According to r²SCAN+SOC, the neutral In vacancy in InScYZn (#216) (32-atom cell, from the pure elements) has an E_f of 1.92 eV.

At the r²SCAN+rVV10 level, YScBiSe (R3m) shows a band center ε_6p − E_F of occupied Bi states of -2.30 eV, a Se 4p PDOS per atom integrated over occupied states of 4.7 and a band center ε_4p − E_F of occupied Se states of -4.85 eV.

According to r²SCAN+rVV10, a small hole polaron in β-GeS2 (#14) has a polaron binding energy of 0.05 eV, a height of the level above the top of the valence band of 0.39 eV and a lattice deformation energy of 0.34 eV.

According to r²SCAN+rVV10, C10H14GeN6O4 (C2/c) has an average Bader volume of Ge of 6.4 Å3, an average Bader volume of C of 9.7 Å3, an average Bader volume of O of 14.2 Å3, an average Bader volume of N of 14.9 Å3 and an average Bader volume of H of 6.4 Å3.

At the HSE06 level, BaCu2ZrS4 (I222) shows a high-frequency relative permittivity of 5.62, a n of 2.37, a double refraction of 0.132, a R (below E_g) of 0.165 and an α_el of 28.0 Å³ per formula unit.

At the AFQMC on cohesion (against r²SCAN) level, B2MgO6Zr (#15) shows an auxiliary-field quantum Monte Carlo correction to the cohesive energy of -0.02 eV/atom.

According to r2SCAN, Al7Cu5Hf (#44) has a stiffness matrix element C11 of 239 GPa, a stiffness matrix element C12 of 81.3 GPa, a stiffness matrix element C13 of 65.1 GPa, a stiffness matrix element C22 of 241 GPa, a stiffness matrix element C23 of 74.8 GPa and a stiffness matrix element C33 of 270 GPa.

At the r2SCAN level, GeLi4Pd2Tl (#115) shows an average Bader volume of Li of 3.5 Å3, an average Bader volume of Pd of 26.4 Å3, an average Bader volume of Tl of 30.9 Å3 and an average Bader volume of Ge of 22.9 Å3.

According to r²SCAN+U and HSE06, O6ScV2 (#8) has a wavenumber of the most intense infrared band of 582 1/cm, an IR intensity of the most intense mode of 2621 km/mol, an infrared intensity sum of 11459 km/mol and a highest polar LO phonon frequency of 1065 1/cm.

At the r²SCAN+rVV10 level, Ca5GeSb2 (#62) shows an energy spacing of the two uppermost valence bands of 0.12 eV.

According to r2SCAN, MgNpO4 (#65) has an energy above the ground-state hull of 0.0 meV per atom, an atomization energy per atom of 5.94 eV/atom, a crystal density of 7.29 g/cc and a SOC-corrected formation energy of -3.078 eV/atom.

At the HSE06 without dispersion (on r²SCAN+rVV10's structures) level, CN2Pb (#62) (scheme: MBD-FI, parts: layers) shows a HSE06 interlayer binding energy without van der Waals correction of 1.2 meV/Å^2.

At the r2SCAN level, Ca2O8Zr3 (#12) (at 300 K) shows an a-axis phonon thermal conductivity κ_ph of 5.0 W/m-K, a b-axis lattice thermal conductivity of 6.8 W/m-K and a lattice part of the thermal conductivity along c of 7.4 W/m-K.

At the r²SCAN+rVV10 level, C12H12N2O3S (#2) shows a m_e* (DOS) of 14 m_0, a CB effective density of states at 300 K of 1.3e+21 per cm³, an energy of the next conduction band above the lowest one of 0.00 eV, an effective mass of holes of 6.9 m_0, a hole DOS mass m_dh of 5.6 m_0 and a N_V (300 K) of 3.4e+20 per cm³.

According to PET-OMat-S (machine-learned potential), Ca2InPd2Sn3 (#8) has a compression modulus of 56 GPa.

According to r²SCAN+rVV10, C16H40CuN14 (#87) has a magnetization M of 0.01 μB/atom.

According to r2SCAN, AuCCa2Ir (#123) has a Fermi-level density of states g(E_F) in the presence of SOC of 0.33 per eV per atom.

According to r2SCAN, WMoGe4 (C2/m) has an average distance from the W site to its 10 nearest neighbors of 2.711 Å.

According to PBEsol, Fe2LaMn2P4Y (#21) has a N(E) within ~0.2 eV of E_F of 0.633 states/eV per atom, a G_VRH of 99.53 GPa, an E_Hill of 241.9 GPa, a Voigt-Reuss-Hill Poisson ratio ν_VRH of 0.215, a polycrystalline P-wave velocity of 6.447 km s⁻¹ and a v_t (polycrystal) of 3.883 km s⁻¹.

According to r²SCAN0, Nb2S11Tl4 (#2) has a ΔE_f of -0.71 eV/atom.

According to r2SCAN, SrZnGa2Sn (Imm2) has a R(450 nm) of 61 %, a R(550 nm) of 55 %, a R(633 nm) of 58 % and a R(650 nm) of 58 %.

At the r2SCAN level, orthorhombic ZnGeN2 (Pna21) shows a hole polaron binding energy (Fröhlich model) of 110 meV and a large-polaron binding energy for electrons of 39 meV.

According to r2SCAN, Pd5Se8 (#216) has a Pd 4d projected DOS at the Fermi level (states/eV per Pd atom) of 0.19 and a Se 4p projected DOS at the Fermi level (states/eV per Se atom) of 0.36.

At the r2SCAN level, a Li atom occupying a Ni lattice site (next to 2 Co, 2 Mn, 6 Ni and 2 Pd) in CoMnNi3Pd3 (#99) (1 in 12) shows a lattice parameter along the a axis of 3.750 Å, a lattice parameter c of 7.306 Å, an avg. dopant–NN distance (12 neighbors) of 2.594 Å and a ΔV_atom/V_atom of 0.347 %.